Computed values

As1 Er1 O1 Zn1 (R-3m) / SevenNet-0 (machine-learned potential) / unit cell volume (hexagonal axes, Z = 6): 418.2 Å³
Mg1 O2 Zn1 (P-4m2) / DFT-PBEsol / volume of the unit cell: 47.39 Å³ / number of formula units Z: 1
VMnFeCo (F-43m) / DFT-r2SCAN / unit cell volume (16 atoms): 197.4 Å³ / volume per atom: 12.34 Å³
Al2 As5 Ga2 In1 (I-4m2) / SevenNet-0 (machine-learned potential) / unit cell volume: 494.8 Å³ / number of formula units Z: 2
magnesium germanium nitride (MgGeN2) (P3m1) / PBEsol+D3(BJ) / cell volume V: 47.92 Å³ / number of atoms in the cell: 4 / volume per atom: 11.98 Å³
Ga1 La4 S1 Se2 (P2/m) / r2SCAN+rVV10 / conventional cell volume: 226.3 Å³ / number of atoms in the cell: 8 / volume per atom: 28.29 Å³
O5 Y2 Zr1 (C2/c) / DFT-r2SCAN / volume of the unit cell (Z = 4): 437.4 Å³ / volume per atom: 13.67 Å³
Al1 As1 Se3 (C2/m) / r2SCAN+D3(BJ) / cell volume V (Z = 4): 528.2 Å³ / volume per atom: 26.41 Å³
Al1 As2 Ga4 P3 (Imm2) / DFT-r2SCAN / volume of the conventional unit cell: 425.3 Å³ / number of formula units Z: 2 / volume per atom: 21.26 Å³
rock-salt InN (Fm-3m) / MS0 / conventional cell volume: 100.8 Å³ / number of formula units Z: 4
Pd2 Pt6 W1 (Immm) / DFT-PBEsol / conventional cell volume (18 atoms): 268.4 Å³
Mg21 N30 Ta10 (Cm) / DFT-PBEsol / unit cell volume (122 atoms): 1270 Å³
CaLaCrVO6 (Pc) / DFT-r2SCAN / unit cell volume: 225.2 Å³ / number of atoms in the cell: 20
As2 S6 Sn1 Tl2 (P-3) / DFT-PBE / cell volume: 297.3 Å³ / number of formula units Z: 1
delafossite silver aluminum oxide (R-3m) / DFT-PBE / conventional cell volume (hexagonal axes, 12 atoms): 136.6 Å³
ordered InGa3As0.5P0.5Bi3 (Imm2) / PET-OMat-S (machine-learned potential) / cell volume V: 1029 Å³ / number of atoms in the cell: 32
Co1 Ga1 Th1 (C2/m) / DFT-r2SCAN / unit-cell volume (12 atoms): 230.5 Å³
Y4SiPTeSe (P2/m) / DFT-r2SCAN / volume of the conventional unit cell (8 atoms): 203.8 Å³ / volume per atom: 25.47 Å³
Cl6 Sc1 Sn1 Tl1 (P312) / r2SCAN+rVV10 / volume of the conventional unit cell (9 atoms): 274.3 Å³
Cl8 Hg2 Pd1 Rb2 (C2/m) / r2SCAN+rVV10 / conventional cell volume: 698.1 Å³ / number of atoms in the cell: 26 / volume per atom: 26.85 Å³
In1 Mo1 O4 (P2_1/c) / PET-OMat-S (machine-learned potential) / cell volume V: 297.5 Å³ / number of atoms in the cell: 24 / volume per atom: 12.39 Å³
Ag1 Ga3 Y4 (P-1) / DFT-r2SCAN / volume of the conventional unit cell (Z = 2): 386.6 Å³
Cu1 Mg4 O5 (I4/mmm) / PET-OMat-S (machine-learned potential) / unit cell volume: 192.7 Å³ / number of atoms in the cell: 20
Hf1 Ir1 O8 V1 W1 (Pmmm) / DFT (LDA) (remark: doubtful) / cell volume (Z = 1): 129.9 Å³
Bi6 Cu3 I1 S10 (Pnma) / BLYP (remark: it relaxed far from the starting structure) / cell volume V (Z = 4): 2206 Å³
Cr1 Na2 Te4 Ti1 (P2/m) / MACE-MPA-0 (machine-learned potential) / unit-cell volume: 217.2 Å³ / number of atoms in the cell: 8
ordered Mg0.25Hg0.5Zn0.25Te (P-4m2) / PET-OMat-S (machine-learned potential) / cell volume: 274.7 Å³ / number of atoms in the cell: 8
ordered Sc2Hf0.5Zr0.5O5 (Amm2) / DFT-r2SCAN / unit cell volume: 432.3 Å³ / number of atoms in the cell: 32
Bi1 Cu1 Sr1 (P6_3/mmc) / MACE-MPA-0+D3(BJ) (machine-learned potential) / unit cell volume: 158.5 Å³ / number of formula units Z: 2
vanadium(III) oxyfluoride (VOF) (Pmn2_1) / r2SCAN+U / unit cell volume (6 atoms): 65.88 Å³ / volume per atom: 10.98 Å³
Bi3 Sb1 Te2 (C2/c) / r2SCAN+rVV10 / cell volume V (24 atoms): 782.4 Å³
strontium aluminate (SrAl2O4) (Pnma) / DFT-r2SCAN / unit-cell volume (Z = 4): 284.2 Å³ / volume per atom: 10.15 Å³